{"compound": "Ge2 Pd1 Pt1 Si2", "space_group": "No. 166", "method": "PBEsol+DMFT", "electronic heat capacity coefficient γ [mJ/(mol K²)]": 5.208}
{"compound": "non-crystalline Fe81Co9B10 (at.%)", "method": "DFT-r2SCAN", "remark": "a learned potential made the glass", "vibrational entropy at 300 K [k_B per atom]": 3.24, "zero-point energy [meV/atom]": 42.9}
{"compound": "As2 Pb1 Zn2", "space_group": "No. 164", "method": "DFT-r2SCAN", "energy above hull [meV/atom]": 0.0, "cohesive energy [eV/atom]": 2.50, "states at Fermi level [per eV per atom]": 0.05, "unenhanced Sommerfeld coefficient [mJ/(mol K²)]": 0.60, "density [g/cm³]": 7.32, "formation energy with spin-orbit coupling [eV/atom]": -0.166}
{"compound": "L10 CoPt", "space_group": "No. 123", "system": "-2% [001] uniaxial strain", "method": "PBEsol+DMFT", "electronic heat capacity coefficient γ [mJ/(mol K²)]": 42.96}
{"compound": "Ag1 La2 Rh3 Sn4", "space_group": "No. 115", "method": "DFT-r2SCAN", "energy above hull [meV/atom]": 39, "cohesive energy [eV/atom]": 4.72, "states at Fermi level [per eV per atom]": 0.67, "unenhanced Sommerfeld coefficient [mJ/(mol K²)]": 15.8, "density [g/cm³]": 8.63, "formation energy with spin-orbit coupling [eV/atom]": -0.707}
{"compound": "Ca1 Rh4 Sn4 Sr1", "space_group": "No. 65", "system": "-1.5% [001] uniaxial strain", "method": "PBEsol+DMFT", "electronic heat capacity coefficient γ [mJ/(mol K²)]": 8.96}
{"compound": "Ca3Mn2Ge3O12", "space_group": "I41/a", "method": "r²SCAN+U", "vibrational entropy (50 K) [J/(mol K)]": 14, "vibrational entropy (100 K) [J/(mol K)]": 72, "vibrational entropy (200 K) [J/(mol K)]": 220, "vibrational entropy (298 K) [J/(mol K)]": 354, "vibrational entropy (600 K) [J/(mol K)]": 650, "vibrational entropy (1000 K) [J/(mol K)]": 892}
{"compound": "Au1 Bi1 Pd2", "space_group": "No. 225", "method": "DFT-r2SCAN", "energy above hull [meV/atom]": 25, "cohesive energy [eV/atom]": 3.67, "states at Fermi level [per eV per atom]": 0.33, "unenhanced Sommerfeld coefficient [mJ/(mol K²)]": 3.12, "density [g/cm³]": 14.1, "formation energy with spin-orbit coupling [eV/atom]": -0.125}
{"compound": "Ce1 Ge3 Ru1", "space_group": "No. 223", "method": "DFT-r2SCAN", "energy above hull [meV/atom]": 0.0, "cohesive energy [eV/atom]": 5.00, "states at Fermi level [per eV per atom]": 0.17, "unenhanced Sommerfeld coefficient [mJ/(mol K²)]": 2.05, "density [g/cm³]": 8.25}
{"compound": "Cr1 In1 Se2", "space_group": "No. 160", "method": "DFT-r2SCAN", "energy above hull [meV/atom]": 65, "cohesive energy [eV/atom]": 3.38, "states at Fermi level [per eV per atom]": 0.15, "unenhanced Sommerfeld coefficient [mJ/(mol K²)]": 1.36, "density [g/cm³]": 5.90}
{"compound": "B2 RhAl", "space_group": "Pm-3m", "method": "PBEsol+DMFT", "electronic heat capacity coefficient γ [mJ/(mol K²)]": 1.178}
{"compound": "Ag2BeSnSe4", "space_group": "I-4", "method": "r²SCAN+rVV10", "isochoric heat capacity (50 K) [J/(mol K)]": 80.0, "isochoric heat capacity (100 K) [J/(mol K)]": 132.0, "isochoric heat capacity (200 K) [J/(mol K)]": 171.2, "isochoric heat capacity (298 K) [J/(mol K)]": 184.8, "isochoric heat capacity (600 K) [J/(mol K)]": 195.2, "isochoric heat capacity (1000 K) [J/(mol K)]": 198.4}
{"compound": "Hf1 N5 Ti2 W2", "space_group": "No. 160", "method": "PBEsol+DMFT", "electronic heat capacity coefficient γ [mJ/(mol K²)]": 11.28}
{"compound": "Al2 Br8 Ge1", "space_group": "No. 12", "method": "r²SCAN+rVV10", "isochoric heat capacity (50 K) [J/(mol K)]": 139, "isochoric heat capacity (100 K) [J/(mol K)]": 198, "isochoric heat capacity (200 K) [J/(mol K)]": 242, "isochoric heat capacity (298 K) [J/(mol K)]": 257, "isochoric heat capacity (600 K) [J/(mol K)]": 270, "isochoric heat capacity (1000 K) [J/(mol K)]": 273}
{"compound": "Ag1 Bi1 Ge1 Te3", "space_group": "No. 44", "method": "r²SCAN+rVV10", "energy above hull [meV/atom]": 63, "cohesive energy [eV/atom]": 2.98, "states at Fermi level [per eV per atom]": 0.03, "unenhanced Sommerfeld coefficient [mJ/(mol K²)]": 0.48, "density [g/cm³]": 7.57, "formation energy with spin-orbit coupling [eV/atom]": -0.070}
{"compound": "EuTl3", "space_group": "Pm-3m", "method": "DFT-r2SCAN", "energy above hull [meV/atom]": 0.0, "cohesive energy [eV/atom]": 2.45, "states at Fermi level [per eV per atom]": 0.75, "unenhanced Sommerfeld coefficient [mJ/(mol K²)]": 7.04, "density [g/cm³]": 11.13, "formation energy with spin-orbit coupling [eV/atom]": -0.387}